{"formula": "chalcopyrite MgSiSb₂", "xc": "PET-OMat-S (machine-learned potential)", "unit cell volume [Å³]": 495.8, "number of formula units Z": 4}